We ran r2SCAN on Ti4AuZn (space group P4/mmm) (using the Ti4NiZn cell parameters) and found that its ρ × λ parallel to the c axis is 21.14 10⁻¹⁶ Ω m².
When ScTaTi2P2 (space group I4mm) is calculated with r2SCAN, the ρ × λ parallel to the c axis is 113.0 10⁻¹⁶ Ω m².
We ran PBEsol on SrAuCuGe2 (space group I-4m2) and found that its ρ × λ parallel to the c axis is 10.47 10⁻¹⁶ Ω m².